Simulation summary

We ran DFT (r2SCAN) on a He interstitial defect (He_i) in Lu4Sc2Hf4C8Bi (space group P2/m) and found that its Eb of one added He atom is -0.32 eV, its partial atomic volume of a single added He atom is -3.1 Å3 and its M_tot(host cell + one He atom) − M_tot(host cell) is 0.00 μB.